When HfZr2TiO8 in I-42m (-1% biaxial strain in the (001) plane) is calculated with r2SCAN, the lowest q = 0 optical phonon frequency ν_opt (minus sign if imaginary) is 108.5 cm-1. When cesium barium platinum oxide (Cs₂BaPtO₄) in I-4m2 is calculated with MACE-MPA-0 (machine-learned potential), the lowest q = 0 optical phonon frequency ν_opt (minus sign if imaginary) is -105.8 cm-1.